[BLYP] Ga4InLiSe8 (space group P-42m, #111): unit cell volume (14 atoms) = 395.7 Å³, volume per atom = 28.26 Å³
[r2SCAN+rVV10] As2Se7Si (space group P2/c, #13): unit cell volume (Z = 2) = 640.8 Å³
[HSE06] PdSbSn (space group F-43m, #216): unit cell volume = 277.3 Å³, number of atoms in the cell = 12
[HSE06] Cd3MgS6Zn2 (space group P3m1, #156): unit cell volume = 277.9 Å³, number of atoms in the cell = 12
[EAM (force field)] Co2Cu4Ni5 (space group Cm, #8): unit cell volume (Z = 2) = 247.5 Å³, volume per atom = 11.25 Å³
[PBE] BrCl2Na3 (space group I4/mmm, #139): unit cell volume (Z = 2) = 294.1 Å³, volume per atom = 24.51 Å³
[PBE] ZrTiSi2 (space group Pmn21): unit cell volume = 130.8 Å³, number of formula units Z = 2
[rVV10] Pb3Zr5 (space group P6_3/mcm, #193): unit cell volume = 388.6 Å³, number of formula units Z = 2, volume per atom = 24.29 Å³
[r2SCAN] Ca2CoNiSi6 (space group Amm2, #38): unit cell volume (Z = 2) = 333.2 Å³
[MS-PBEl] GeSi (space group C2/c, #15): unit cell volume (16 atoms) = 344.0 Å³
[PBE] Co3Ni3Pd2 (space group Pm, #6): unit cell volume = 97.49 Å³, number of formula units Z = 1
[r2SCAN] BaOs2B2 (space group I4/mmm): unit cell volume (Z = 2) = 184.1 Å³, volume per atom = 18.41 Å³
[PET-OMat-S (machine-learned potential)] HgSTeZn (space group R3m, #160): unit cell volume (hexagonal axes) = 672.9 Å³, number of formula units Z = 6
[PBEsol] SrMg2Cd6 (space group Immm): unit cell volume (Z = 2) = 419.7 Å³
[r2SCAN+U] FeKMgO8P2 (space group P2_1/c, #14): unit cell volume = 669.2 Å³, number of atoms in the cell = 52
[LDA] AlCoMnRh (space group P-43m, #215): unit cell volume = 191.4 Å³, number of atoms in the cell = 16, volume per atom = 11.96 Å³
[r2SCAN] TlAg2RhF8 (space group P2/m): unit cell volume = 184.3 Å³, number of formula units Z = 1
[r2SCAN] CSi3Ti5 (space group P6_3/mcm, #193): unit cell volume = 247.9 Å³, number of formula units Z = 2
[HSE06] Co2LaO8PrSrTh (space group Cm, #8): unit cell volume = 390.9 Å³, number of formula units Z = 2, volume per atom = 13.96 Å³
[r2SCAN] CdInSbTe (space group R3m, #160): unit cell volume (hexagonal axes, Z = 3) = 423.5 Å³
[r2SCAN] Ga2O6Sr3 (space group R-3c, #167): unit cell volume (hexagonal axes) = 3196 Å³, number of formula units Z = 18, volume per atom = 16.14 Å³
[PET-OMat-S (machine-learned potential)] LuCuSrSe3 (space group Cmcm): unit cell volume (24 atoms) = 576.0 Å³
[r2SCAN] AsAuNa (space group P6_3/mmc, #194): unit cell volume (Z = 2) = 137.2 Å³, volume per atom = 22.86 Å³
[PBEsol] CuInIrZr (space group F-43m, #216): unit cell volume (Z = 4) = 266.2 Å³, volume per atom = 16.64 Å³